First-principles data

compound  symmetry  functional  volume [Å³/atom]
orthorhombic FeMn3B2  Fmm2  HISS  8.3